Simulation summary

TaReO6 (space group R3) | hybrid DFT (HSE06) | calculated direct band gap: 2.73 eV
O5SnZr2 (space group P21/c, #14) | hybrid DFT (HSE06) | calculated direct band gap: 3.36 eV
Ba2Cu2S5Zr (space group C2/m, #12) | hybrid DFT (HSE06) | calculated direct band gap: 1.14 eV
HO2ScSr (space group P4/mbm, #127) | hybrid DFT (HSE06) | calculated direct band gap: 4.21 eV
rock salt cadmium sulphide | HSEsol | calculated direct band gap: 2.91 eV | mass per unit volume: 6.13 g cm⁻³ | signed distance to the hull of all other phases (positive above): 103 meV per atom; vs experimental value: CdS (hexagonal, P63mc): band gap 2.42 eV, density 4.83 g/cm³ (293 K)
LiCo2O4H (space group P-3m1) | DFT (r2SCAN) | calculated direct band gap: 1.88 eV
Cl6GeNa2 (space group Fm-3m, #225) | hybrid DFT (HSE06) | calculated direct band gap: 3.01 eV
Ga2Se6Zn3 (space group R3, #146) | hybrid DFT (HSE06) | calculated direct band gap: 2.23 eV